DFT results

When Co3Ge3Pd2 in No. 156 is calculated with MACE-MPA-0 (machine-learned potential), the unit cell volume (8 atoms) is 109.5 Å³.
We ran TPSS on antimony(III,V) oxide in No. 141 and found that its unit cell volume is 187.8 Å³ and its number of atoms in the cell is 12.
We ran r2SCAN+U on nickel(II) selenate in No. 63 and found that its unit cell volume is 280.6 Å³ and its number of atoms in the cell is 24.
We ran r2SCAN+rVV10 on C6HI2N3O6 in No. 5 and found that its unit cell volume (36 atoms) is 532.0 Å³ and its volume per atom is 14.78 Å³.
When S8Sc5U3 in No. 166 is calculated with r2SCAN+rVV10, the unit cell volume (hexagonal axes, Z = 3) is 912.0 Å³ and the volume per atom is 19.00 Å³.
When HfTe3Tl2 in No. 11 is calculated with r2SCAN, the unit cell volume is 410.2 Å³ and the number of formula units Z is 2.
When InKP2S7 in No. 5 is calculated with r2SCAN+rVV10, the unit cell volume is 541.6 Å³ and the number of atoms in the cell is 22.
When Mg2Sr in No. 194 is calculated with MACE-MPA-0 (machine-learned potential), the unit cell volume (Z = 4) is 377.9 Å³.